Calculated properties

We ran PET-OMat-S (machine-learned potential) on Ag2CuGa2 [No. 107] and found that its unit cell volume (10 atoms) is 163.8 Å³.